r²SCAN run on BaIn4Ga in Cmcm finished: states at the Fermi level per eV per atom of its element (Ba 5d) = 0.41, states at the Fermi level per eV per atom of its element (In 5s) = 0.11, states at the Fermi level per eV per atom of its element (In 5p) = 0.33, states at the Fermi level per eV per atom of its element (Ga 4s) = 0.11, states at the Fermi level per eV per atom of its element (Ga 4p) = 0.25
r²SCAN run on Ca2PtSi2 in C2/m finished: elastic constant (C44) = 49.8 GPa, elastic constant (C55) = 39.8 GPa, elastic constant (C66) = 46.7 GPa, elastic constant (C15) = -15.5 GPa, elastic constant (C25) = 2.2 GPa, elastic constant (C35) = 0.1 GPa
WC run on tetragonal RhNiCu₃Al₅ in P4mm, tetragonal, -1% equibiaxial strain in (100) finished: density of states within about 0.2 eV of the Fermi level = 0.300 states/eV per atom
optB86b-vdW run on monoclinic Fe₂Ga₂Si in C2/m, monoclinic finished: density of states within about 0.4 eV of the Fermi level = 0.971 states/eV per atom